Simulation summary

Within r2SCAN meta-GGA, Sc2CoZn (space group Cmcm) is found to have a ⟨V_Bader⟩(Sc) of 11.6 Å^3, a ⟨V_Bader⟩(Co) of 22.7 Å^3 and a ⟨V_Bader⟩(Zn) of 22.7 Å^3.

In₂Cu₂Co₂TiZr (space group P-4m2) was studied in DFT (PBEsol) (remark: without LO-TO splitting), where its highest phonon wavenumber at q = 0 (without LO–TO splitting) equals 237 cm⁻¹.

amorphous Al₂O₃-doped ZnO (11.7 mol% Al₂O₃) was studied in r2SCAN+rVV10 (remark: a learned potential made the glass; this method failed its lab check; its conductivities tend to be low), where its thermal conductivity (Allen-Feldman, 600 K) equals 0.843 W m-1 K-1.

Within r2SCAN+rVV10, Au₂SrTe₂ (space group I4₁/amd) is found to have a mh (∥ ab) of 0.57 m0 and a hole mass parallel to the c-axis of 0.61 m0.

Within r2SCAN+D3(BJ), MgAlInS4 (space group P222) is found to have a mean atomic volume of 23.1 Å3/atom.

Within PET-OMat-S (machine-learned potential), SnMn₄Sr₂Si₃ (space group Amm2) is found to have a K0 of 50 GPa.

Within r2SCAN+U, Mn₃LaSr₂O₉ (space group C2/c) is found to have a K0 of 175 GPa.

Within HSE06 hybrid DFT, B on Ge's site next to B on Ge's site in diamond-cubic Ge (space group Fd-3m) is found to have an association energy (EF at the VBM, positive means attraction) of -0.73 eV, an association energy (EF at midgap, positive means attraction) of -0.73 eV, an association energy (EF at the CBM, positive means attraction) of -0.73 eV and an association energy (neutral pair from neutral constituents, positive means attraction) of -0.73 eV.

Within r2SCAN meta-GGA, GaAuLa (space group C2/m) is found to have a nearest-neighbour spacing d(Ga–Ga) of 2.53 Å, a distance between the nearest gold and gallium atoms of 2.65 Å and a distance between the nearest lanthanum and gold atoms of 3.17 Å.

Within r2SCAN+D3(BJ)-ATM, a neutral Hf-on-Al antisite in HfGaAl2 (space group I4/mmm) (36-atom cell, from the pure elements) is found to have a ΔEf of 1.24 eV.

Si₂CGe (space group Pmn2₁) (uniaxial [010] strain of -1.2%) was studied in DFT (PBEsol), where its density of states within about 0.2 eV of the Fermi energy equals 0.169 states/eV per atom, its elastic strain energy equals 1.429 meV/atom and its uniaxial normal stress (compression negative) equals -2.536 GPa.

Within r2SCAN+U, MoFe₂O₄ (space group C2/m) is found to have a ratio of bulk to shear moduli (K/G) of 3.20, a P-wave velocity VP of 6.78 km/s, a transverse wave speed cT of 3.18 km/s, a Debye sound velocity vD of 3.58 km/s, a Debye temperature TD of 473 K and a κph,min of 1.4 W m-1 K-1.